{"compound": "MoFe5", "space_group": "P-62m, No. 189", "method": "PBEsol+SOC", "remark": "another spin order may be lower", "magnetic moment per formula unit [μB]": 0.82}
{"compound": "BiPtS3", "space_group": "P21/m, No. 11", "method": "r2SCAN+rVV10", "magnetic moment per formula unit [μB]": 0.00}
{"compound": "Zn2TeSe", "space_group": "I-42d", "method": "r2SCAN+rVV10", "magnetic moment per formula unit [μB]": 0.00}
{"compound": "MnAu5Al", "space_group": "P4/mmm, No. 123", "method": "DFT (LDA)", "remark": "other calculations of this phase find no net moment", "magnetic moment per formula unit [μB]": 4.44}
{"compound": "γ-Fe2WO6", "method": "DFT-r2SCAN", "magnetic moment per formula unit [μB]": 0.00}
{"compound": "PtHg", "space_group": "P4/mmm, No. 123", "method": "DFT-r2SCAN", "magnetic moment per formula unit [μB]": 0.00}
{"compound": "LaCo5Al2", "space_group": "I4/mmm, No. 139", "method": "optB88-vdW", "remark": "another spin order may be lower", "magnetic moment per formula unit [μB]": 2.37}
{"compound": "ScNi2BeZn2", "space_group": "P6/mmm, No. 191", "method": "DFT-r2SCAN", "magnetic moment per formula unit [μB]": 0.00}
{"compound": "BaRhPdAs2", "space_group": "I-4m2", "method": "DFT-PBEsol", "magnetic moment per formula unit [μB]": 0.00}
{"compound": "V2MoWO10", "space_group": "P-4", "method": "DFT (LDA)", "remark": "not the ground state", "magnetic moment per formula unit [μB]": 1.68}
{"compound": "Ta2PdAl3", "space_group": "P63/mmc, No. 194", "method": "DFT-r2SCAN", "magnetic moment per formula unit [μB]": 0.00}
{"compound": "UCu2Si2", "space_group": "P4/nmm", "method": "DFT-HSE06", "remark": "another spin order may be lower", "magnetic moment per formula unit [μB]": 2.17}
{"compound": "YInN2", "space_group": "Pmma", "method": "DFT-r2SCAN", "magnetic moment per formula unit [μB]": 0.00}
{"compound": "Ta5WC3", "space_group": "P31m", "method": "DFT-PBE", "magnetic moment per formula unit [μB]": 0.00}
{"compound": "Ag2PbCdTe3S", "space_group": "Cm, No. 8", "method": "r2SCAN+rVV10", "magnetic moment per formula unit [μB]": 0.00}
{"compound": "1T-SnSeS", "method": "r2SCAN+rVV10", "magnetic moment per formula unit [μB]": 0.00}
{"compound": "CaLa2ZrSe6", "space_group": "Pnnm, No. 58", "method": "r2SCAN+rVV10", "magnetic moment per formula unit [μB]": 0.00}
{"compound": "Re2SSeTe2", "space_group": "R3m, No. 160", "method": "DFT-PBEsol", "remark": "another spin order may be lower", "magnetic moment per formula unit [μB]": 1.27}
{"compound": "CdThTeO6", "space_group": "P312, No. 149", "method": "r2SCAN+rVV10", "magnetic moment per formula unit [μB]": 0.00}
{"compound": "AuNi4In3", "space_group": "P-6m2", "method": "DFT (LDA)", "remark": "another spin order may be lower", "magnetic moment per formula unit [μB]": 1.59}
{"compound": "Ti2Nb5C", "space_group": "C2/m, No. 12", "method": "r2SCAN+rVV10", "magnetic moment per formula unit [μB]": 0.00}
{"compound": "(C3N3Cl3)(Cl2)2", "space_group": "Cm, No. 8", "method": "PBE+D3", "magnetic moment per formula unit [μB]": 0.00}
{"compound": "Ba2CoN2", "space_group": "I4/mmm, No. 139", "method": "DFT-r2SCAN", "magnetic moment per formula unit [μB]": 0.00}
{"compound": "KGe2H", "space_group": "P63mc, No. 186", "method": "DFT-r2SCAN", "magnetic moment per formula unit [μB]": 0.00}
{"compound": "CoZrI5Br", "space_group": "C2/m, No. 12", "method": "r2SCAN+U", "magnetic moment per formula unit [μB]": 0.00}
{"compound": "Nb4W2CoCu", "space_group": "R-3m", "method": "DFT-PBEsol", "remark": "another spin order may be lower", "magnetic moment per formula unit [μB]": 1.01}
{"compound": "YTaON2", "space_group": "Ama2, No. 40", "method": "DFT-r2SCAN", "magnetic moment per formula unit [μB]": 0.00}
{"compound": "SrLa3VO8", "space_group": "Cmcm, No. 63", "method": "DFT-r2SCAN", "magnetic moment per formula unit [μB]": 0.00}
{"compound": "Cs2HfO3", "space_group": "Cmcm, No. 63", "method": "DFT-r2SCAN", "magnetic moment per formula unit [μB]": 0.00}
{"compound": "Ti2TcRu", "space_group": "P4/mmm, No. 123", "method": "DFT-r2SCAN", "magnetic moment per formula unit [μB]": 0.00}
{"compound": "o-Fe3B", "method": "SCAN", "magnetic moment per formula unit [μB]": 7.09}
{"compound": "PtAu2Ni4", "space_group": "Cmmm, No. 65", "method": "DFT-PBEsol", "remark": "another spin order may be lower", "magnetic moment per formula unit [μB]": 2.71}